In experiments on Er5Si3 (P63/mcm), the density is 8.267 g/cm³ (X-ray). Calculations on Er5Si3 (space group P63/mcm) with DFT (r2SCAN) yield a shear modulus μ of 61.4 GPa, an E of 147 GPa, a Poisson's ratio σ of 0.20, a crystal density of 8.12 g cm⁻³, a hydrostatic bulk modulus of 79.5 GPa and a universal anisotropy index A^U of 0.10.
When Ni2O3 (phase not stated) is measured, the density is 4.8 g/cm³. With r2SCAN+U, we obtain for Ni2O3 (space group Ia-3) a shear modulus μ of 86.0 GPa, an E of 224 GPa, a Poisson's ratio σ of 0.30, a crystal density of 5.81 g cm⁻³, a hydrostatic bulk modulus of 187 GPa and a universal anisotropy index A^U of 0.00.
With r2SCAN+rVV10, we obtain for Ba3PdAs4 (space group Immm, no. 71) a shear modulus μ of 22.9 GPa, an E of 59.8 GPa, a Poisson's ratio σ of 0.30, a crystal density of 5.63 g cm⁻³, a hydrostatic bulk modulus of 50.4 GPa and a universal anisotropy index A^U of 0.37.
Calculations on La4Si7 (space group C2221, no. 20) with DFT (r2SCAN) yield a shear modulus μ of 44.1 GPa, an E of 111 GPa, a Poisson's ratio σ of 0.26, a crystal density of 4.90 g cm⁻³, a hydrostatic bulk modulus of 76.9 GPa and a universal anisotropy index A^U of 0.27.
Calculations on SrFeF6 (space group P-1, no. 2) with r2SCAN+U yield a shear modulus μ of 14.8 GPa, an E of 38.0 GPa, a Poisson's ratio σ of 0.29, a crystal density of 4.24 g cm⁻³, a hydrostatic bulk modulus of 9.8 GPa and a universal anisotropy index A^U of 29.
Calculations on Na2La2Ti3O10 (space group I4/mmm) with DFT (r2SCAN) yield a shear modulus μ of 67.4 GPa, an E of 173 GPa, a Poisson's ratio σ of 0.29, a crystal density of 4.94 g cm⁻³, a hydrostatic bulk modulus of 132 GPa and a universal anisotropy index A^U of 0.62.
Calculations on Ca3Pd4P4 (space group Immm, no. 71) with DFT (r2SCAN) yield a shear modulus μ of 56 GPa and an E of 143 GPa.
Calculations on NaAg2AsS4 (space group I-42m) with DFT (r2SCAN) yield a shear modulus μ of 10.1 GPa, an E of 28.0 GPa, a Poisson's ratio σ of 0.39, a crystal density of 3.89 g cm⁻³, a hydrostatic bulk modulus of 41.2 GPa and a universal anisotropy index A^U of 1.7.
Calculations on Tb3Pd7P4 (space group C2/m, no. 12) with DFT (r2SCAN) yield a shear modulus μ of 56.3 GPa, an E of 149 GPa, a Poisson's ratio σ of 0.33, a crystal density of 9.58 g cm⁻³, a hydrostatic bulk modulus of 144 GPa and a universal anisotropy index A^U of 0.17.
When PbTiO3 (P4mm) is measured, the Young's modulus is 81 GPa (298 K). When PbTiO3 (macedonite, tetragonal, P4mm) is measured, the density is 7.82 g/cm³ (natural mineral). When PbTiO3 (perovskite, P4mm) is measured, the Poisson's ratio is 0.2 (ceramic, approximate). When PbTiO3 (tetragonal perovskite, P4mm) is measured, the bulk modulus is 85.7 GPa (X-ray diffraction). Calculations on PbTiO3 (space group P2/c) with DFT (r2SCAN) yield a shear modulus μ of 25.4 GPa, an E of 64.9 GPa, a Poisson's ratio σ of 0.28, a crystal density of 5.90 g cm⁻³, a hydrostatic bulk modulus of 43.9 GPa and a universal anisotropy index A^U of 1.7.
With DFT (r2SCAN), we obtain for IrGe2 (space group Pnnm, no. 58) a shear modulus μ of 77.5 GPa, an E of 199 GPa, a Poisson's ratio σ of 0.28, a crystal density of 10.9 g cm⁻³, a hydrostatic bulk modulus of 149 GPa and a universal anisotropy index A^U of 0.73.
Calculations on CuVS3 (space group Pmn21) with DFT (r2SCAN) yield a shear modulus μ of 10 GPa and an E of 26 GPa.